NiCu2 (space group I4/mmm) | vdW-DF-C09 | cell volume V (6 atoms): 65.42 Å³
La2Pd3Ge5 (space group Ibam) | r²SCAN | cell volume (Z = 4): 782.4 Å³ | volume per atom: 19.56 Å³